SevenNet-l3i5 (machine-learned potential) gives CaCP2 (space group R-3m) (remark: doubtful: it relaxed to a cell whose proportions differ from the given one's by over 8%) an elastic stiffness coefficient c44 of 5.07 GPa, a Voigt-Reuss-Hill Poisson ratio ν_VRH of 0.410, a longitudinal acoustic velocity (polycrystalline average) of 5.402 km s⁻¹, a polycrystalline shear wave velocity of 2.106 km s⁻¹ and an elastic Debye temperature θ_D of 237.2 K.
r2SCAN predicts that Cs2LiTaS4 (space group Fddd) (temperature: 300) has a highest principal lattice thermal conductivity (LTC) at 300 K from an r2SCAN phonon BTE calculation of 0.54 W/(m K), an isotropic average of the lattice thermal conductivity tensor at 300 K without isotopic disorder (phonon Boltzmann equation, r2SCAN meta-GGA) of 0.35 W/(m K), a four-phonon contribution to the total scattering rate of heat-carrying phonons at 300 K (BTE, r2SCAN) of 31 % and a phonon mean free path at which the normalized cumulative κ_L reaches 0.5 (BTE with r2SCAN, T = 300 K) of 2.3 nm.